Simulation summary

Calculations on Mg6Se5S [C2/m] with r²SCAN yield a Fröhlich α (holes) of 2.29, a h⁺ polaron binding energy of 95 meV and a ⟨ħω_LO⟩ of 40 meV.